Calculated properties

formula  space group  system  method  remark  result
Sr$_4$HfTiO$_8$  C2/m  -  r2SCAN  -  volume 14.4 Å^3/atom
KPdPS4  P42/mnm  -  r2SCAN+rVV10  -  V$_{zz}$(K) -0.56 ×10²¹ V/m²; (V$_{xx}$ − V$_{yy}$)/V$_{zz}$ at the K site 0.00; magnitude of the K quadrupole coupling constant 0.823 MHz; K NQR frequency ν$_{NQR}$ (highest line) 0.412 MHz; V$_{zz}$(P) -1.10 ×10²¹ V/m²; (V$_{xx}$ − V$_{yy}$)/V$_{zz}$ at the P site 0.79
Sr$_2$Al  C2/m  -  r2SCAN  -  elastic constant C$_{11}$ 33.5 GPa; elastic constant C$_{12}$ 7.5 GPa; elastic constant C$_{13}$ 12.1 GPa; elastic constant C$_{22}$ 48.7 GPa; elastic constant C$_{23}$ 10.5 GPa; elastic constant C$_{33}$ 31.0 GPa
rhombohedral lithium niobate  R3c  lithium-site tantalum  HSE06  -  E$_{ZPL}$ (hole capture, initial charge +3) 4.07 eV; reorganisation energy λ for hole capture by a centre of charge +3 0.64 eV; mean phonon energy E$_{ph}$ for capture of a hole by the +3 charge state 93 meV; Huang–Rhys factor (lower bound) for hole capture in the +3 charge state 6.9; classical NMP hole-capture barrier (initial charge state +3) 4.57 eV; luminescence band maximum for radiative capture of a hole by the defect with charge +3 3.43 eV
olivine magnesium orthosilicate  -  p-type carriers  r2SCAN+SOC  -  S at carrier concentration 1e+18 cm⁻³ and T = 600 K 707 μV K⁻¹; S at carrier concentration 1e+19 cm⁻³ and T = 600 K 509 μV K⁻¹; S at carrier concentration 1e+20 cm⁻³ and T = 600 K 313 μV K⁻¹; S at carrier concentration 1e+21 cm⁻³ and T = 600 K 131 μV K⁻¹
LuCuSi  P63/mmc  -  PBEsol  -  E$_f$ -0.67 eV per atom
Ag$_3$CuCl$_4$  Pmn2$_1$  (110) face  r2SCAN+rVV10  perhaps lowered by a distortion  surface energy per unit area 0.21 J/m2
Pm-3m Ba3SnO(100) on I-42d CaGeN2(001)  -  -  r2SCAN+rVV10  this method failed a lab check: work of separation  ideal work of separation 2.09 J/m2
RbNpH$_2$Br$_8$  P$\bar{1}$  -  r2SCAN+rVV10  -  H–Br nearest-neighbor distance 1.44 angstrom; Np–Br nearest-neighbor distance 2.66 angstrom; Rb–Br nearest-neighbor distance 3.38 angstrom
LaPdIn4  Cmcm  -  r2SCAN  -  high-energy cut-off of the phonon spectrum 24 meV
Mg$_3$Ag$_7$Zn$_2$  I4/mmm  -  r2SCAN  -  intensity reflection coefficient at 450 nm 70 %; intensity reflection coefficient at 550 nm 67 %; intensity reflection coefficient at 633 nm 78 %; intensity reflection coefficient at 650 nm 83 %
tetragonal Al1 As1 Ni4 Pd1  P4/mmm  -  r2SCAN  -  ρλ product along the least favorable axis 38.0 ×10⁻¹⁶ Ω m²